Crystal	Symmetry	System	Theory	Remark	Computed energy gap between occupied and unoccupied states [eV]
Al3AsSb2	I-4m2, #119	neutral missing As atom (v_{As}), supercell size: 54 atoms	r2SCAN+D3(BJ)	-	0.000
Mo2W2S5Te3	P3m1, #156	neutral interstitial O atom (O_{i}), supercell size: 48 atoms	HSE	doubtful: the cells may differ in a second way, such as a distortion that only some of them made, so their differences needn't come from the stated change	0.044